DFT results

| crystal | symmetry | theory | maximum on-site magnetic moment [μB] | μ_0M_s [T] | energy of the lowest non-ferromagnetic order relative to the ferromagnetic state [meV per magnetic atom] |
|---|---|---|---|---|---|
| MgTiIrO6 | P42nm | r²SCAN+U | 1.02 | 0.00 | -93 |